- orthorhombic CsHgInF6 (space group Pmmm): r2SCAN+rVV10 average volume per atom 20.8 Å^3/atom
- tetragonal KGe2I5 (space group I4/mcm): r2SCAN+rVV10 magnetic moment 0.00 μB per atom
- trigonal RaCd2As2 (space group P-3m1): r2SCAN+rVV10 average volume per atom 28.3 Å^3/atom
- tetragonal Mg2NiPtSn2 (space group P-4m2): DFT-r2SCAN average volume per atom 19.7 Å^3/atom
- rhombohedral Bi2TeS2 (space group R-3m): r2SCAN+D3 magnetic moment 0.00 μB per atom
- trigonal Zr3Pd3Ga2Te (space group P3m1): DFT-r2SCAN formation enthalpy -0.75 eV per atom
- ZrIrAs (space group Pnma): r2SCAN+rVV10 magnetic moment 0.00 μB per atom
- triclinic Er4Cu(C2O4)2(HPO3)4(OH)·7H2O (space group P1): r2SCANh (remark: 4f moments left out) magnetic moment 0.00 μB per atom